formula  space group  case  theory  remark  result
Al3Cu2NiSc2Ti  Amm2  -  r²SCAN  -  elastic constant (C11) 122 GPa; elastic constant (C12) 111 GPa; elastic constant (C13) 106 GPa; elastic constant (C22) 192 GPa; elastic constant (C23) 57.1 GPa; elastic constant (C33) 208 GPa
Au3Rb2Tl  Pmma  n-type carriers  r²SCAN with spin–orbit coupling  The undoped crystal's own electrons and holes change the coefficient by 10 μV/K or more up to 10²⁰ per cm³ at 300 K, up to 10²⁰ at 600 K and up to 10²¹ at 900 K, and the second set's often at heavier doping and lower temperature too. Those values hang on the overlap, and on giving electrons and holes the same relaxation time. r2SCAN can close a real gap. HSE06 gives these bands no gap  Seebeck coefficient at 300 K (doping 1e+18 per cm³) 0 μV/K; Seebeck coefficient at 300 K (doping 1e+19 per cm³) 0 μV/K; Seebeck coefficient at 300 K (doping 1e+20 per cm³) -2 μV/K; Seebeck coefficient at 300 K (doping 1e+21 per cm³) -21 μV/K
B3KS5  P1  -  r²SCAN50  -  computed band gap 6.27 eV
AlB2-type B2Ho  -  -  HSEsol  -  formation energy -0.69 eV per atom
YCuOS  P4/nmm  -  r²SCAN  -  quadrupole coupling size (S) 1.05 MHz; highest NQR line (S) 0.523 MHz
amorphous In0.72Zn0.17Al0.11Ox  -  -  r²SCAN  a learned potential made the glass  static dielectric constant 14.825
CuK2MnS4  Fddd  -  r²SCAN  -  field gradient Vzz (K) 0.63 ×10²¹ V/m²; field gradient's asymmetry (K) 0.78; quadrupole coupling size (K) 0.914 MHz; highest NQR line (K) 0.501 MHz; field gradient Vzz (Cu) -0.54 ×10²¹ V/m²; field gradient's asymmetry (Cu) 0.74
amorphous Hf67Si27Al6 oxide  -  -  r²SCAN+rVV10  a learned potential made the glass  harmonic heat capacity (100 K) 0.131 J/(g K); harmonic heat capacity (150 K) 0.197 J/(g K); harmonic heat capacity (200 K) 0.251 J/(g K); harmonic heat capacity (250 K) 0.293 J/(g K); harmonic heat capacity (300 K) 0.325 J/(g K); harmonic heat capacity (400 K) 0.370 J/(g K)
Ti4CrRh3  P4/mmm  -  r²SCAN  -  interband ε2 (0.5 eV) 65; interband ε2 (0.75 eV) 47; interband ε2 (1 eV) 36; interband ε2 (1.25 eV) 31; interband ε2 (1.5 eV) 26; interband ε2 (2 eV) 19
IrPdTi4  P4/mmm  -  HSE06  -  computed band gap 0.00 eV
AgCd2GaS4  Pmn21  small hole polaron  r²SCAN  no self-trapped carrier was found  trapping energy 0.00 eV
AsHf(001) surface  Cmcm  17.5 Å film  HSE06  doubtful: it includes the strain energy of another functional's geometry  surface energy 1.84 J/m²